La2Ni7Al3 (space group P2/m) by r2SCAN -> elastic constant (C11) 184 GPa, elastic constant (C12) 103 GPa, elastic constant (C13) 78.1 GPa, elastic constant (C22) 216 GPa, elastic constant (C23) 90.9 GPa, elastic constant (C33) 197 GPa
monoclinic BaGeS3 (space group P21/c), (010)-oriented surface by r²SCAN+rVV10 -> surface energy 0.54 J/m²
monoclinic Ni2VO3(PO4) (space group Cm), at a temperature of 300 K by r²SCAN+U -> median free path (heat carriers) 24 nm, median speed (heat carriers) 3.5 km/s, median lifetime (heat carriers) 5.0 ps
GaAs(110)/SiGe(110) heterojunction, fit 2 by r²SCAN+rVV10 with dielectric-dependent hybrid r²SCAN band edges (remark: this method missed its lab check) -> valence offset (film less substrate) -0.37 eV, conduction offset (film less substrate) -0.04 eV
orthorhombic intermetallic Ba2Au5Zn5 (space group Pmmm) by r2SCAN -> resistivity times mean free path along worst axis 24.7 ×10⁻¹⁶ Ω m²
wolframite-type ScNbO4 by r2SCAN -> mean phonon frequency (Sc) 266 cm-1, mean phonon frequency (Nb) 251 cm-1, mean phonon frequency (O) 440 cm-1
rhombohedral intermetallic IrCo4Rh2 (space group R3m) by MACE-MPA-0 (machine-learned potential) -> bulk modulus 249 GPa
trigonal CsRbCu2SbP (space group P-3m1) by PET-OMat-S (machine-learned potential) -> bulk modulus 31 GPa
Y4ZrNbZn6 (space group C2/m) by PBEsol+DMFT -> largest lasting moment of a d shell in the paramagnet 0.409 μB, largest instantaneous moment of a d shell 1.905 μB, mass enhancement of the quasiparticles 1.054
orthorhombic RbNb4Br11 (rubidium niobium bromide) (space group Pmma) by r²SCAN+rVV10 -> gap slope with pressure -11.2 meV/GPa, calculated gap slope with log volume 0.30 eV, calculated least direct gap slope with log volume 0.09 eV, hydrostatic bulk modulus 26.9 GPa
tetragonal intermetallic ScZrCoRu (space group P4mm) by r2SCAN -> field gradient's asymmetry (Co) 0.00, quadrupole coupling size (Co) 16.7 MHz, highest NQR line (Co) 3.58 MHz, field gradient Vzz (Ru) 1.69 ×10²¹ V/m², field gradient's asymmetry (Ru) 0.00, quadrupole coupling size (Ru) 18.8 MHz
xenotime TbPO4, N substituting for O by r²SCAN with HSE06 band edges -> zero phonon line (electron capture at charge 0) 5.02 eV